DFT results

compound & space group & case & functional & result & experiment \\
\hline
Fe & P6/mmm & - & PBEsol+DMFT & γel 7.443 mJ/(mol K²) & Fe (α, Im-3m): Sommerfeld coefficient = 5.02 mJ/(mol K²) (low temperature) \\
MoPt3 (110) & Pmmm & 4.5 Å thin film & PBEsol+DMFT & γel 8.656 mJ/(mol K²) & - \\
TaNb2Mo3 & P4/mmm & - & r2SCAN meta-GGA & distance to the convex hull 2 meV/atom; atomization energy per atom 6.44 eV atom⁻¹; DOS(EF) 0.57 per eV per atom; γ_band 8.04 mJ/(mol K²); density ρ 10.87 g/cm³; spin-orbit-corrected formation energy per atom -0.155 eV atom⁻¹ & - \\
Mn3Fe4 & I4/mmm & - & r2SCAN meta-GGA & distance to the convex hull 62 meV/atom; atomization energy per atom 3.99 eV atom⁻¹; DOS(EF) 0.75 per eV per atom; γ_band 12.32 mJ/(mol K²); density ρ 7.29 g/cm³ & - \\
LaRh3P & P4mm & temperature: 300 & self-consistent phonons (a learned potential corrected by r2SCAN, on DFT's structure as the potential relaxed it when warm) & lattice vibrational entropy at T = 300 K (SCPH, ML force field corrected to r2SCAN) 173.0 J/(mol K); SCPH stabilisation temperature with a machine-learned force field corrected to the r2SCAN level 0.0 K; degree of anharmonicity σ at 300 K from SCPH with a machine-learned potential corrected to r2SCAN, neglecting zero-point vibrations 0.20 & - \\
Fe3RuS8 & P2/m & - & r2SCAN+rVV10, quasi-harmonic to first order, at constant pressure, with the electrons' part, if any & r2SCAN isobaric heat capacity at 300 K 247 J/(mol K) & - \\
Ti3MnRh2Al3 & P-62m & - & r2SCAN meta-GGA & distance to the convex hull 74 meV/atom; atomization energy per atom 4.98 eV atom⁻¹; DOS(EF) 0.46 per eV per atom; γ_band 9.72 mJ/(mol K²); density ρ 6.15 g/cm³ & - \\
NiCoGaO4 & P4122 & - & r2SCAN+U & phonon entropy at 50 K 2.8 J/(mol K); phonon entropy at 100 K 17.5 J/(mol K); phonon entropy at 200 K 61.6 J/(mol K); phonon entropy at 298 K 105.7 J/(mol K); phonon entropy at 600 K 207.2 J/(mol K); phonon entropy at 1000 K 291.2 J/(mol K) & - \\
BaCa2Mg2In2 & R-3m & - & r2SCAN meta-GGA & distance to the convex hull 20 meV/atom; atomization energy per atom 2.44 eV atom⁻¹; DOS(EF) 0.30 per eV per atom; γ_band 5.04 mJ/(mol K²); density ρ 3.55 g/cm³ & - \\
HoMoO4Cl & C2/m & - & r2SCAN meta-GGA & heat capacity at 50 K and constant volume 34.3 J/(mol K); heat capacity at 100 K and constant volume 77.0 J/(mol K); heat capacity at 200 K and constant volume 118.3 J/(mol K); heat capacity at 298 K and constant volume 137.2 J/(mol K); heat capacity at 600 K and constant volume 161.0 J/(mol K); heat capacity at 1000 K and constant volume 169.4 J/(mol K) & - \\
YMo2N5 & Pmmn & - & PET-MAD, harmonic, at constant volume, on a structure that the potential relaxed and DFT didn't & lattice specific heat Cv at 298 K (harmonic phonons, ML potential) 145.6 J/(mol K) & - \\
cubic cadmium difluoride (CdF2) & - & - & a learned potential, harmonic, at constant volume, without any electrons' part, on a structure that the potential relaxed and DFT didn't & lattice specific heat Cv at 298 K (harmonic phonons, ML potential) 66.6 J/(mol K) & heat capacity = 66.99 J/(mol K) (fluorite, 295 K) \\
Cs2NiRhS4 & P2/c & [010] axis strained uniaxially by -1% & PBEsol+DMFT & γel 32.672 mJ/(mol K²) & - \\
LiSc2SnO & P4/mmm & - & r2SCAN meta-GGA & distance to the convex hull 9 meV/atom; atomization energy per atom 4.84 eV atom⁻¹; DOS(EF) 0.36 per eV per atom; γ_band 4.20 mJ/(mol K²); density ρ 4.74 g/cm³; spin-orbit-corrected formation energy per atom -1.694 eV atom⁻¹ & - \\
Ti6ZnSn & P4/mmm & +0.75% biaxial strain in the (001) plane & PBEsol+DMFT & γel 27.824 mJ/(mol K²) & - \\
NiSi2 & Fm-3m & - & r2SCAN meta-GGA & heat capacity at 50 K and constant volume 6.3 J/(mol K); heat capacity at 100 K and constant volume 24.9 J/(mol K); heat capacity at 200 K and constant volume 52.8 J/(mol K); heat capacity at 298 K and constant volume 63.6 J/(mol K); heat capacity at 600 K and constant volume 71.7 J/(mol K); heat capacity at 1000 K and constant volume 73.8 J/(mol K) & - \\
FeCo4Ni4 & I4/mmm & - & r2SCAN meta-GGA & distance to the convex hull 51 meV/atom; atomization energy per atom 4.70 eV atom⁻¹; DOS(EF) 0.96 per eV per atom; γ_band 20.34 mJ/(mol K²); density ρ 9.05 g/cm³ & - \\
SrZn2P2 & P-3m1 & - & DFT (PBEsol) & frequency of the lowest Γ-point optical mode (negative values denote imaginary frequencies) 82.52 cm^-1; direction-averaged CLTE at 300 K 12.67 ppm/°C; α⊥c(300 K) 11.12 ppm/°C; CTE ∥ c at 300 K 15.77 ppm/°C; Grüneisen parameter at 300 K 1.395; Cp(300 K) 117.40 J/(mol K) & - \\
MnFePt4Ga2 & P4/mmm & - & r2SCAN meta-GGA & distance to the convex hull 47 meV/atom; atomization energy per atom 5.12 eV atom⁻¹; DOS(EF) 0.42 per eV per atom; γ_band 7.92 mJ/(mol K²); density ρ 14.81 g/cm³; spin-orbit-corrected formation energy per atom -0.562 eV atom⁻¹ & - \\
Sc4Co3Pt & Pmmm & - & r2SCAN meta-GGA & distance to the convex hull 9 meV/atom; atomization energy per atom 5.08 eV atom⁻¹; DOS(EF) 0.34 per eV per atom; γ_band 6.48 mJ/(mol K²); density ρ 7.09 g/cm³; spin-orbit-corrected formation energy per atom -0.578 eV atom⁻¹ & - \\
Na3Mg(CO3)2Cl & Fd-3 & - & r2SCAN meta-GGA & heat capacity at 50 K and constant volume 42 J/(mol K); heat capacity at 100 K and constant volume 118 J/(mol K); heat capacity at 200 K and constant volume 191 J/(mol K); heat capacity at 298 K and constant volume 226 J/(mol K); heat capacity at 600 K and constant volume 280 J/(mol K); heat capacity at 1000 K and constant volume 304 J/(mol K) & - \\
Sr2Pd3P3 & Immm & - & r2SCAN meta-GGA & distance to the convex hull 0.0 meV/atom; atomization energy per atom 4.26 eV atom⁻¹; DOS(EF) 0.26 per eV per atom; γ_band 4.88 mJ/(mol K²); density ρ 6.37 g/cm³ & - \\
Co5B2 & C2/c & - & PBEsol+DMFT & γel 58.331 mJ/(mol K²) & - \\
Y6Ge2AsSe3 & C2/m & - & r2SCAN+rVV10 & distance to the convex hull 0.0 meV/atom; atomization energy per atom 5.56 eV atom⁻¹; DOS(EF) 0.17 per eV per atom; γ_band 4.9 mJ/(mol K²); density ρ 5.58 g/cm³ & - \\
V3Mo2Cr & Cmmm & - & r2SCAN meta-GGA & distance to the convex hull 70 meV/atom; atomization energy per atom 4.82 eV atom⁻¹; DOS(EF) 0.80 per eV per atom; γ_band 11.28 mJ/(mol K²); density ρ 7.95 g/cm³ & - \\
Na5Sn2 & R-3m & - & r2SCAN meta-GGA & distance to the convex hull 0.0 meV/atom; atomization energy per atom 1.94 eV atom⁻¹; DOS(EF) 0.25 per eV per atom; γ_band 4.20 mJ/(mol K²); density ρ 3.11 g/cm³; spin-orbit-corrected formation energy per atom -0.242 eV atom⁻¹ & - \\
CaZrFe4Si4 & P4/mmm & - & r2SCAN meta-GGA & distance to the convex hull 32 meV/atom; atomization energy per atom 4.95 eV atom⁻¹; DOS(EF) 0.44 per eV per atom; γ_band 10.3 mJ/(mol K²); density ρ 5.17 g/cm³ & - \\
NbO (niobium(II) oxide) & Pm-3m & [111] axis strained uniaxially by -1.5% & PBEsol+DMFT & γel 2.538 mJ/(mol K²) & unstrained NbO (ordered defect NaCl, Pm-3m): Sommerfeld coefficient = 2.48 mJ/(mol K²) \\
tetragonal VIr & - & - & PBEsol+DMFT & γel 6.672 mJ/(mol K²) & - \\
Ba2PdAu4Sn3 & P-4m2 & - & r2SCAN meta-GGA & distance to the convex hull 66 meV/atom; atomization energy per atom 3.76 eV atom⁻¹; DOS(EF) 0.48 per eV per atom; γ_band 11.3 mJ/(mol K²); density ρ 9.99 g/cm³; spin-orbit-corrected formation energy per atom -0.606 eV atom⁻¹ & - \\
RuAlSi & P-1 & - & r2SCAN meta-GGA & distance to the convex hull 101 meV/atom; atomization energy per atom 5.42 eV atom⁻¹; DOS(EF) 0.10 per eV per atom; γ_band 0.69 mJ/(mol K²); density ρ 6.56 g/cm³ & - \\
BaPdZnGa2 & I-4m2 & - & r2SCAN meta-GGA & distance to the convex hull 56 meV/atom; atomization energy per atom 3.19 eV atom⁻¹; DOS(EF) 0.39 per eV per atom; γ_band 4.60 mJ/(mol K²); density ρ 6.83 g/cm³ & - \\